Simulation summary

## GaMn4Se8 (F-43m, No. 216)
r²SCAN results
fractional change in magnetic moment per fractional change in volume: 0.49
inverse volume compressibility: 50.9 GPa

## NdZrSb (I4/mmm), (001) surface
GGA-PBEsol results
work function: 2.45 eV

## Pd5AgBi2 (I4/mmm)
r²SCAN results
EFG V_zz (Ag): 3.90 ×10²¹ V/m²
quadrupole asymmetry parameter for silver: 0.00
EFG V_zz (Bi): -6.64 ×10²¹ V/m²
quadrupole asymmetry parameter for bismuth: 0.00
unsigned quadrupole coupling constant (QCC) of Bi: 67.8 MHz
frequency of the uppermost Bi NQR line: 11.3 MHz

## Cd2Hg2MgTe5 (I-4m2, No. 119), (100) slab
r2SCAN+rVV10 results
surface energy σ: 0.35 J/m2